Simulation summary

trigonal LiTlRuCl₆ (P312, trigonal)
functional: r²SCAN+rVV10
magnetic moment: 0.00 μB per formula unit

cubic Mg₄Ag₃Sn (Im-3m, cubic)
functional: r2SCAN meta-GGA
magnetic moment: 0.00 μB per formula unit

tetragonal Fe₄Co₅ (I4/mmm, tetragonal)
functional: DFT (PBEsol)
magnetic moment: 18.96 μB per formula unit

tetragonal gallium bismide (P4/nmm, tetragonal)
functional: r²SCAN+rVV10
magnetic moment: 0.00 μB per formula unit

orthorhombic IrTaO₅ (Cmmm, orthorhombic)
functional: r²SCAN+rVV10
remark: the magnetic order is undecided
magnetic moment: 0.1 μB per formula unit

rhombohedral Li₃Ti₄PdPt₃In₃Sn (R3m, rhombohedral)
functional: r²SCAN+rVV10
magnetic moment: 0.00 μB per formula unit

monoclinic SrCaCu (P2₁/m, monoclinic)
functional: r2SCAN meta-GGA
magnetic moment: 0.00 μB per formula unit

melilite-type Sr₂MnSi₂O₇
functional: r2SCAN meta-GGA
magnetic moment: 0.00 μB per formula unit

rhombohedral Sc₂Hf₁₀Ga₄C₇Br (R-3m, rhombohedral)
functional: r2SCAN meta-GGA
magnetic moment: 0.00 μB per formula unit

monoclinic cesium pentatitanate (C2/m, monoclinic)
functional: r²SCANh
magnetic moment: 0.00 μB per formula unit

tetragonal Mn₂Pd₃Pb (P4/nmm, tetragonal)
functional: r2SCAN meta-GGA
magnetic moment: 0.00 μB per formula unit

hexagonal VNbC₂ (P-6m2, hexagonal)
functional: DFT-LDA
magnetic moment: 0.00 μB per formula unit

orthorhombic Hf₃Ir₃Co₃AlIn₂ (Imm2, orthorhombic)
functional: HSE06 hybrid DFT
remark: another spin order may be lower
magnetic moment: 3.00 μB per formula unit

Ba2Pb(AsO4)2 (R-3m)
functional: r2SCAN meta-GGA
magnetic moment: 0.00 μB per formula unit

orthorhombic Sr₄TiRuO₈ (Cmmm, orthorhombic)
functional: BEEF-vdW
remark: other calculations of this phase find no net moment
magnetic moment: 2.00 μB per formula unit

monoclinic SrTi₃Au₅ (P2₁/m, monoclinic)
functional: r2SCAN meta-GGA
magnetic moment: 0.00 μB per formula unit